r2SCAN + SOC predicts that hole carriers in monoclinic barium triflate (C2/c) (remark: The holes are so heavy that they may hop rather than move in bands, which the calculation assumes) has a Seebeck coefficient (1e+18 cm⁻³ doping, 900 K) of 824 μV/K, a Seebeck coefficient (1e+19 cm⁻³ doping, 900 K) of 626 μV/K, a Seebeck coefficient (1e+20 cm⁻³ doping, 900 K) of 427 μV/K and a Seebeck coefficient (1e+21 cm⁻³ doping, 900 K) of 226 μV/K.
HSE06 hybrid DFT gives the (100) surface plane of monoclinic manganese(IV) sulfate (C2/m) (top layer O, then S, O and 2 O, from the bulk band edges) a surface ionization potential of 10.59 eV.
r2SCAN meta-GGA predicts that triclinic Mg$_{2}$Ag$_{2}$Au$_{5}$ (P$\bar{1}$) has a V/N of 17.4 Å³/atom.
r2SCAN meta-GGA gives monoclinic V$_{2}$Pd$_{8}$Sn (C2/m) a V 3d projected DOS at the Fermi level (states/eV per V atom) of 1.75, a Pd 4d projected DOS at the Fermi level (states/eV per Pd atom) of 0.40, a Sn 5s projected DOS at the Fermi level (states/eV per Sn atom) of 0.11 and a Sn 5p projected DOS at the Fermi level (states/eV per Sn atom) of 0.33.
r2SCAN + SOC gives tetragonal La$_{2}$HfN$_{2}$Se$_{2}$ (I4/mmm) (remark: The undoped crystal's own electrons and holes change the coefficient by 10 μV/K or more up to 10¹⁸ per cm³ at 900 K, and the second set's often at heavier doping and lower temperature too. Those values hang on the gap, and on giving electrons and holes the same relaxation time. r2SCAN usually makes a gap too narrow. HSE06 gives these bands a gap of 1.59 eV) a Seebeck coefficient S$_{a}$ of the undoped material at 600 K of -130 μV/K, a Seebeck coefficient S$_{a}$ of the undoped material at 900 K of -72 μV/K, a thermopower S (undoped, c direction, 600 K) of 695 μV/K and a thermopower S (undoped, c direction, 900 K) of 94 μV/K.
r2SCAN+U gives rhombohedral Lu$_{2}$NiGeO$_{6}$ (R$\bar{3}$) an average spin moment m$_{s}$ per Ni site including the moments it induces of 2 μB.
r2SCAN+rVV10 gives orthorhombic Mn2 Sn2 Y1 (Fmmm, #69) (remark: doubtful: the cells may be in different spin or electronic states, so their differences needn't come from the stated change) a V/N of 22.2 Å³/atom.
r2SCAN with HSE06 band edges predicts that indium at the cadmium position in orthorhombic MgCd$_{2}$S$_{3}$ (Imm2) (in the growth that favours it most) (remark: further charges may be stable) has a formation energy (E$_{F}$ = E$_{g}$/2) of -0.49 eV.